AgBeF₅Sr [#63] by DFT-r2SCAN → cell volume (Z = 4) 493.1 Å³
N₃TaTi₂ [#155] by DFT-r2SCAN → cell volume V (hexagonal axes) 182.2 Å³, number of atoms in the cell 18
Al₇CuGeP₈S₈Zn₇ [#160] by r²SCANh → cell volume (hexagonal axes, 96 atoms) 1905 Å³
Ga₃LuZn [#107] by AM05 → volume of the unit cell 177.4 Å³, number of atoms in the cell 10
PtRhSn [#194] by DFT-r2SCAN → cell volume 97.86 Å³, number of formula units Z 2
α-quartz O₂Si by non-SCC DFTB (tight binding) → unit cell volume (9 atoms) 110.7 Å³
β-N₄Si₃ by PBE+D2 → volume of the conventional unit cell (14 atoms) 147.2 Å³
CaCs₂F₄ [#139] by DFT-r2SCAN → volume of the conventional unit cell (14 atoms) 299.7 Å³
AuBe₃Os₂ [#123] by DFT-r2SCAN → unit cell volume 69.00 Å³, number of formula units Z 1
GaInP₂ [#156] by MACE-MPA-0 (machine-learned potential) → unit cell volume 286.1 Å³, number of formula units Z 3, volume per atom 23.84 Å³
orthorhombic Bi₂O₅Si [#36] by DFT-r2SCAN → unit cell volume (Z = 4) 446.7 Å³, volume per atom 13.96 Å³
F₇GaPd [#14] by r²SCAN+rVV10 → unit cell volume 418.3 Å³, number of atoms in the cell 36, volume per atom 11.62 Å³
Co₃Er₂Ga₉ [#63] by DFT-r2SCAN → conventional cell volume (56 atoms) 849.5 Å³
Eu₂Ge₂OS₆Zn [#113] by HSEsol → volume of the conventional unit cell 530.4 Å³, number of atoms in the cell 24
AlRhW₂ [#139] by DFT-r2SCAN → unit-cell volume (8 atoms) 118.9 Å³, volume per atom 14.86 Å³
C₃PZr₄ [#166] by DFT-r2SCAN → volume of the conventional unit cell (hexagonal axes) 344.9 Å³, number of formula units Z 3
As₂Ga₄PSb [#115] by DFT-PBEsol → unit cell volume 187.0 Å³, number of formula units Z 1, volume per atom 23.37 Å³
La₆SSb₃Se₂ [#12] by optB88-vdW → volume of the unit cell (24 atoms) 759.2 Å³, volume per atom 31.63 Å³
BrGdO [#129] by SevenNet-0 (machine-learned potential) → volume of the unit cell (6 atoms) 124.8 Å³
Ge₅Si₃W₄ [#44] by BEEF-vdW → cell volume V 354.2 Å³, number of formula units Z 2, volume per atom 14.76 Å³
Ag₂GeK₂S₄ [#70] by PET-MAD-S 1.6 (machine-learned potential) → unit cell volume 1806 Å³, number of formula units Z 8
AlGaIn₂N₄ [#156] by DFT-PBE → volume of the conventional unit cell 108.8 Å³, number of formula units Z 1
AgNbS3 [R3c] by MACE-MPA-0+D3(BJ) (machine-learned potential) → unit-cell volume (hexagonal axes) 592.2 Å³, number of formula units Z 6
Lu₂O₂S [#46] by MACE-MPA-0+D3(BJ) (machine-learned potential) → conventional cell volume 321.4 Å³, number of atoms in the cell 20